{"compound": "β-Ti", "method": "DFT (PBEsol)", "conventional cell volume (2 atoms) [Å³]": 33.08, "volume per atom [Å³]": 16.54}
{"compound": "silver gallium aluminum oxide (Ag2GaAlO4)", "space_group": "C2/m", "method": "rSCAN", "conventional cell volume [Å³]": 173.9, "number of formula units Z": 2, "volume per atom [Å³]": 10.87}